{"formula": "Hf3Al2N", "sg": "P4_132", "xc": "DFT (r2SCAN)", "E_f [eV per atom]": -0.91}
{"formula": "ordered BaMgAl0.25Ga0.75", "sg": "I4mm", "xc": "DFT-PBEsol", "volume per atom [Å3/atom]": 29.6}
{"formula": "C28H24Cd2N6O12", "sg": "P-1", "xc": "r2SCAN+rVV10 shifted to the HSE06 gap", "photon energy at which the direct absorption coefficient reaches 1 μm⁻¹ [eV]": 3.74, "computed absorption threshold measured from the band-gap energy [eV]": 0.02, "photon energy at which the direct absorption coefficient reaches 10 μm⁻¹ [eV]": 4.02, "optical absorption coefficient for vertical transitions at a wavelength of 589 nm [per μm]": 0.00, "theoretical maximum power conversion efficiency of a 0.5 μm thick solar cell from direct absorption [%]": 0.4}
{"formula": "Mo3O5", "sg": "C2/c", "xc": "r2SCAN+U", "calculated density [g/cm³]": 6.47, "energy relative to competing phases [meV/atom]": 43, "DOS(EF) [per eV per atom]": 0.04}
{"formula": "Ag2In2Te3Se", "sg": "C2", "case": "holes", "xc": "HSE06 + SOC", "peak τ-scaled power factor σS²/τ at 300 K [×10¹⁰ W/(m K² s)]": 5.4, "peak τ-scaled power factor σS²/τ at 600 K [×10¹⁰ W/(m K² s)]": 16, "peak τ-scaled power factor σS²/τ at 900 K [×10¹⁰ W/(m K² s)]": 30}
{"formula": "La2IrCu", "sg": "P2_1/m", "xc": "DFT (r2SCAN)", "incompressibility [GPa]": 69}
{"formula": "YCo2NiGa4", "sg": "R-3m", "case": "-0.5% uniaxial deformation along [0001]", "xc": "DFT (r2SCAN)", "volume per atom [Å3/atom]": 14.8}
{"formula": "CaAgAu4In2", "sg": "R-3m", "xc": "DFT (r2SCAN)", "absorption cross section per particle volume (C_abs/V) for a small sphere immersed in water, 400 to 700 nm [μm²/μm³]": 20, "absorption cross section per particle volume (C_abs/V) for a small sphere immersed in water, 700 to 1350 nm [μm²/μm³]": 2.5}
{"formula": "RbTbCdTe3", "sg": "Cmcm", "xc": "r2SCAN+rVV10", "elastic constant C11 [GPa]": 56.2, "elastic constant C12 [GPa]": 13.9, "elastic constant C13 [GPa]": 11.0, "elastic constant C22 [GPa]": 27.6, "elastic constant C23 [GPa]": 8.9, "elastic constant C33 [GPa]": 65.0}
{"formula": "ordered Cs0.5Rb0.5AuF4", "sg": "Imm2", "xc": "DFT (r2SCAN)", "static dielectric constant": 5.8}
{"formula": "rhombohedral Zn3B7O13Cl boracite", "xc": "DFT (r2SCAN)", "Fröhlich α (electrons)": 2.21, "electron polaron binding energy [meV]": 168, "electron effective mass including polaronic renormalisation [m_0]": 0.91, "hole–LO-phonon Fröhlich coupling αh": 6.43, "averaged LO-phonon energy ELO [meV]": 74}
{"formula": "V6Ge2B", "sg": "P-62m", "xc": "DFT (r2SCAN)", "incompressibility [GPa]": 171}